Computed values

Task: estimate the DFT (r2SCAN) result for tetragonal Mo2B.
Answer: states at the Fermi level 0.66 per eV per atom

Task: estimate the DFT (r2SCAN) result for InP3 (#166).
Answer: absorption of a small sphere in water (400 to 700 nm) 8.6 μm²/μm³ and absorption of a small sphere in water (700 to 1350 nm) 1.1 μm²/μm³

Q: What does DFT (r2SCAN) give for MnFe4 (#87)?
A: The reflectance (450 nm) is 46 %, the reflectance (550 nm) is 50 %, the reflectance (633 nm) is 51 % and the reflectance (650 nm) is 52 %.

Q: What does DFT (r2SCAN) give for the (111) surface of LaMg3 (Fm-3m) (ending in half a plane of Mg over Mg and La)?
A: The outer atoms move out from slab middle (Mg) is -0.35 Å.